First-principles data

Within r2SCAN+rVV10, monoclinic Sr3B2Se6 in C2/c (remark: without LO-TO splitting) is found to have a highest optical phonon frequency at Γ of 764 1/cm.

Within DFT-r2SCAN, hexagonal LaAl2 in P6/mmm is found to have a net magnetic moment μ of 0.0 μB/atom.

MgCl2(0001) [P-3m1] on MgAs4(100) [P4_12_12] was studied in r2SCAN+rVV10 with HSE06 band edges, where its valence band lineup (MgCl2 measured from MgAs4) equals -4.27 eV and its conduction band lineup (MgCl2 measured from MgAs4) equals 1.33 eV.

rhombohedral Ba2SrTeO6 in R-3 was studied in DFT-r2SCAN, where its me* equals 0.50 m_0.

Within r2SCAN + SOC, trigonal Mn2Ni3Al in P-3m1 is found to have a magnetocrystalline anisotropy K of -0.12 MJ/m³ and a spin magnetization of 1.52 T.

Within DFT-r2SCAN, ZrV5Mo6 in Immm is found to have a reflectance at 450 nm of 56 %, a reflectance at 550 nm of 61 %, a reflectance at 633 nm of 61 % and a reflectance at 650 nm of 61 %.

orthorhombic AuCuZn2 in Pmmn ((001)-plane biaxial strain: -0.8%) was studied in DFT-PBEsol (remark: without LO-TO splitting), where its highest optical phonon frequency at Γ equals 210 1/cm.

Hf2Ti2Cr3N7 in R3m (at 12 GPa) was studied in MACE-MPA-0 (machine-learned potential), where its average volume per atom equals 9 Å³ per atom.

cubic HfZr3N in Pm-3m was studied in DFT-r2SCAN, where its reflectance at 450 nm equals 50 %, its reflectance at 550 nm equals 55 %, its reflectance at 633 nm equals 53 % and its reflectance at 650 nm equals 54 %.

CsAg2AuS2 in C2/c was studied in r2SCANh, where its computed energy band gap equals 2.7 eV.

fluorite-type LaH2 in Fm-3m (temperature: 300) was studied in Boltzmann equation in PET-MAD, on a structure that the potential relaxed and DFT didn't (remark: without scattering by electrons; metallic, and in good metals electrons carry most of the heat; the lattice part leaves out scattering by electrons, so may be too high), where its bb component of the lattice thermal conductivity tensor at 300 K (BTE with MLIP force constants) equals 14.53 W m⁻¹ K⁻¹ and its MLIP-based BTE lattice thermal conductivity along c at 300 K equals 14.53 W m⁻¹ K⁻¹.

Within r2SCAN+U, monoclinic BaNpO2(PO4)·H2O in P2_1/c is found to have a net magnetic moment μ of 0.1 μB/atom.

Within r2SCAN with HSE06 band edges, O incorporated on the N sublattice (O_N) in orthorhombic Zn2VN3 in Cmc2_1 (8b site (0.15, 0.18, 0.39), in equilibrium with the compound's decomposition products) (remark: further charges may be stable) is found to have a defect formation energy at the valence band maximum (q = +1) of -1.55 eV and a defect formation energy at the valence band maximum (q = 0) of 0.64 eV.

monoclinic Ce2NOCl in P2/m was studied in DFT-PBEsol, where its net magnetic moment μ equals 0.4 μB/atom.

tetragonal ordered In0.8Ga0.2P in I-4 (-4.5% [100] uniaxial strain, lateral dimensions fixed) was studied in N12-SX, where its computed minimum direct energy gap equals 1.893 eV. In experiments on unstrained In0.8Ga0.2P (alloy, F-43m), the band gap is 1.54 eV (single crystal, 300 K, direct, absorption).

Within DFT-r2SCAN, SrCaTi2N4 in P4mm is found to have a largest linear electro-optic coefficient of 1.04 pm/V, a largest product of the cubed refractive index and the Pockels coefficient of 20.2 pm/V and a maximum electro-optic figure of merit n³r/ε (ε along the field) of 0.63 pm/V.